{"compound": "cubic ScHfN2", "space_group": "#227", "method": "r²SCAN, from the optical spectrum", "plasma frequency ωp of the free electrons [eV]": 6.56}
{"compound": "Na11Hg2Cd2", "space_group": "C222", "method": "r²SCAN, from the optical spectrum", "plasma frequency ωp of the free electrons [eV]": 5.18}
{"compound": "LiMgIr", "space_group": "P63/mmc", "system": "wavelength: 633, thickness: 10", "method": "PBEsol, from the optical spectrum", "plasma frequency ωp of the free electrons [eV]": 5.39}
{"compound": "C15 MgZn2", "system": "wavelength: 250, thickness: 10", "method": "PBEsol, from the optical spectrum", "plasma frequency ωp of the free electrons [eV]": 6.36}
{"compound": "hexagonal LiCuGa", "space_group": "#194", "method": "r²SCAN, from the optical spectrum", "plasma frequency ωp of the free electrons [eV]": 7.56}
{"compound": "tetragonal IrO2 (iridium(IV) oxide)", "space_group": "#136", "system": "wavelength: 633, thickness: 200", "method": "PBEsol, from the optical spectrum", "plasma frequency ωp of the free electrons [eV]": 3.95}
{"compound": "CaIn2Te", "space_group": "P4/mmm", "system": "wavelength: 633, thickness: 10", "method": "PBEsol, from the optical spectrum", "plasma frequency ωp of the free electrons [eV]": 5.01}
{"compound": "hexagonal BaPtSb", "space_group": "#194", "method": "r²SCAN+rVV10, from the optical spectrum", "plasma frequency ωp of the free electrons [eV]": 4.28}